Simulation summary

Q: What does r²SCAN give for TiTa3Se6 (P6322)?
A: The magnetisation μ_0M is 0.059 T and the spin polarisation at the Fermi level is 80 %.

Task: estimate the r2SCAN+U result for sodium cobalt indium fluoride (NaCoInF₆) (P3̄1c).
Answer: magnetisation μ_0M 0.29 T

Q: What does r2SCAN+rVV10 give for Ba6RhTe2I3 (C2/m)?
A: The magnetisation μ_0M is 0.023 T and the spin polarisation at the Fermi level is 3 %.

Task: estimate the r2SCAN+rVV10 result for P2 S7 U1 (Fddd).
Answer: magnetisation μ_0M 0.091 T